Computed values

We ran strained cells' levels (r2SCAN, without spin-orbit coupling) on Pb₂Sb₂Te₄S in P-3m1 and found that its deformation potential constant E_1 for electrons is 3.6 eV.
When SnS₂ in Fd-3m is calculated with strained cells' levels (r2SCAN, without spin-orbit coupling), the deformation potential constant E_1 for electrons is 1.9 eV.
When Tl₂SiTe₃ in P2₁/c (temperature: 600, bands: hse06, carriers: electrons, doping: 19) is calculated with strained cells' levels (r2SCAN, without spin-orbit coupling), the deformation potential constant E_1 for electrons is 0.4 eV.
We ran strained cells' levels (r2SCAN, without spin-orbit coupling) on Cd₄Te₃Se in P-43m and found that its deformation potential constant E_1 for electrons is 4.5 eV.
When ZnRh2Se4 in Fd-3m (temperature: 600, bands: hse06, carriers: electrons, doping: 19) is calculated with strained cells' levels (r2SCAN, without spin-orbit coupling), the deformation potential constant E_1 for electrons is 3.1 eV.
We ran strained cells' levels (r2SCAN, without spin-orbit coupling) on La2GeCl2 in P-3m1 (temperature: 900, bands: hse06, carriers: electrons, doping: 19) and found that its deformation potential constant E_1 for electrons is 2.2 eV.